compound, symmetry, system, method, remark, result
Nd2Co13Ru4, R3m, -, DFT (r2SCAN), 4f moments left out, largest atomic moment 1.96 μB; magnetisation 1.16 T; size of the spin polarisation at Fermi level 51 %; lead of parallel spins over the best other order 29 meV per magnetic atom
PbSb2O6-type SrSb2O6, P-31m, -, DFT (r2SCAN), -, static dielectric constant 9
Cu5FePt2, I4/mmm, -, BEEF-vdW, not the ground state, volume 13 Å³/atom
Ga4Sb2SnTe, I-42m, T/K = 600, r2SCAN+rVV10, -, lattice thermal conductivity 6.4 W/(m K); isotopically pure lattice thermal conductivity 6.4 W/(m K); lattice thermal conductivity in 100 nm grains 3.3 W/(m K); lattice thermal diffusivity 4.5 mm²/s; isochoric heat capacity 1.41 MJ/(m³ K); heat capacity weighted anharmonic linewidth percent of frequency 1.8
GeNa2S4Si, Pmn2_1, -, r2SCAN shifted to the HSE06 gap, -, onset of direct absorption at 1 per μm 3.17 eV; calculated onset above band gap 0.16 eV; onset of direct absorption at 10 per μm 3.17 eV; direct absorption at 589 nm 0.00 per μm; efficiency of an ideal solar cell 0.5 μm thick by direct absorption 2.8 %
Tl2Np2HfS6, C2/m, -, r2SCAN+rVV10, -, electron density of states mass 2.9 m_e; effective density of conduction states at 300 K 1.3e+20 per cm³; distance to the next conduction band of its spin 0.04 eV; hole mass 8.8 m_e; hole density of states mass 7.6 m_e; effective density of valence states at 300 K 5.2e+20 per cm³
PdSn3Sr2, Cm, -, hybrid DFT (HSE06), -, formation energy -0.7 eV/atom
LiLu2O6Ta, P2_1/c, -, DFT-PBEsol, -, lowest optical phonon at the zone centre (negative if imaginary) 53.74 cm⁻¹; mean electronic relative permittivity 4.537; long-wavelength refractive index (mean over directions) 2.130
Hf2Si, I4/mcm, "cobalt at the hafnium position, 1 out of 16", DFT (r2SCAN), -, lattice constant a 6.491 Å; lattice constant c 5.175 Å; mean distance from the doped site to its 15 nearest neighbours 3.125 Å; change in volume per atom -1.933 %
C10H13O11Pr, P-1, -, r2SCAN+rVV10, -, hole density of states mass 12 m_e; effective density of valence states at 300 K 1e+21 per cm³; distance to the next valence band 0.02 eV
AgGe2Ta, P4/nmm, -, hybrid DFT (HSE06), -, lowest optical phonon at the zone centre (negative if imaginary) 37.92 cm⁻¹
wurtzite AlN, -, carbon-germanium pair (C_{N}–Ge_{Al}), DFT (r2SCAN), -, transition level above valence band (+1/0) 0.45 eV; transition level above valence band (0/-2) 4.81 eV
NbO6Sr2Ti, I4/m, -, hybrid DFT (HSE06), doubtful: it includes the strain energy of another functional's geometry, formation energy -3.1 eV/atom
NO2Zr5, C2/c, -, DFT-PBEsol, -, volume 15 Å³/atom
InGa3, P63/mmc, -, DFT (r2SCAN), -, absorption of a small sphere in water (400 to 700 nm) 1.9 μm²/μm³; absorption of a small sphere in water (700 to 1350 nm) 0.56 μm²/μm³
Fe3Nb2Si, P6_3/mmc, -, DFT (r2SCAN), -, elastic constant (C11) 373 GPa; elastic constant (C12) 123 GPa; elastic constant (C13) 79.6 GPa; elastic constant (C33) 314 GPa; elastic constant (C44) 86.1 GPa
AlAsCa2O6, P2_1/c, -, HSEsol, -, calculated least direct gap 5.06 eV; density 4.71 g/cm³; energy above competing phases 57 meV/atom
ordered Hf0.5Zr0.5Rh, Cmcm, -, DFT (r2SCAN), -, elastic constant (C11) 242 GPa; elastic constant (C12) 128 GPa; elastic constant (C13) 166 GPa; elastic constant (C22) 254 GPa; elastic constant (C23) 150 GPa; elastic constant (C33) 253 GPa
Al2C4Ti3W3, P-3m1, -, DFT-PBEsol, -, elastic constant C33 352.9 GPa; elastic constant C44 149.6 GPa; Poisson's ratio (Hill average) 0.234; longitudinal speed of sound in a polycrystal 6.563 km/s; transverse speed of sound in a polycrystal 3.868 km/s; elastic Debye temperature 552.8 K
Rh2O3(II)-type Ga2O3, -, hole-type charge carriers, r2SCAN+SOC, -, highest power factor over relaxation time (300 K) 38 ×10¹⁰ W/(m K² s); highest power factor over relaxation time (600 K) 46 ×10¹⁰ W/(m K² s); highest power factor over relaxation time (900 K) 46 ×10¹⁰ W/(m K² s)
AgBaSi, Immm, -, DFT (r2SCAN), -, unscreened plasma energy of free electrons 3.16 eV; least unscreened plasma energy over polarisations 1.48 eV; lowest plasmon 9.93 eV; plasmonic quality −ε1/ε2 at 633 nm 0.41; sunlight absorbed by an opaque piece 51 %
Au3BaIn3, Pmmn, -, DFT (r2SCAN), -, field gradient Vzz (Ba) -1.76 ×10²¹ V/m²; field gradient's asymmetry (Ba) 0.23; quadrupole coupling size (Ba) 10.0 MHz; highest NQR line (Ba) 5.06 MHz
P-6m2 WC(10-10) on F-43m InAs(110), -, -, r2SCAN+rVV10 with HSE06 band edges, this method failed a lab check: a barrier's change between two metals on one substrate, electron barrier -0.529 eV; hole barrier 0.820 eV
Ca2AcUO6, R3, -, r2SCAN+U, -, energy above hull 43 meV/atom; density 6.66 g/cm³
InMg14Sc, P4/mmm, -, DFT (r2SCAN), -, colour CIELAB (L*) 93; colour CIELAB (a*) 1; colour CIELAB (b*) 0.00; colour CIELAB (C*) 1
Al4CaO8Sr, F-43m, -, r2SCAN+D3(BJ)-ATM, -, lowest optical phonon at the zone centre (negative if imaginary) 178.2 cm⁻¹; mean electronic relative permittivity 3.209; long-wavelength refractive index (mean over directions) 1.791; birefringence (extraordinary less ordinary index) 0.000
Li3O4Sb, P2/c, n-type conduction, r2SCAN+SOC, -, highest power factor over relaxation time (300 K) 3.1 ×10¹⁰ W/(m K² s); highest power factor over relaxation time (600 K) 8.5 ×10¹⁰ W/(m K² s); highest power factor over relaxation time (900 K) 15 ×10¹⁰ W/(m K² s)
Rb2NpO2Cl4, C2/m, -, r2SCAN+U, -, mean Bader charge (Rb) 0.89 e; mean Bader charge (Np) 2.73 e; mean Bader charge (O) -0.87 e; mean Bader charge (Cl) -0.69 e
Mg2Ir5PtB2, P4/mbm, -, DFT (r2SCAN), -, states at the Fermi level 0.54 per eV per atom
AgSe3Ta, Cmcm, -, MVS, -, density of states within about 0.2 eV of the Fermi level 0.022 states/eV per atom
C9H5N, P-1, "+3% equibiaxial strain in (010), other strain components zero", r2SCAN+D3(BJ), -, "hole mass (harmonic mean over directions) 3.452 m_e; energy relative to the unstrained cell 2.695 meV/atom; mean in-plane stress, positive in tension 1.105 GPa"
ScZn3, Pnma, -, DFT (r2SCAN), -, permittivity at 633 nm (ε1) -3.6; permittivity at 633 nm (ε2) 24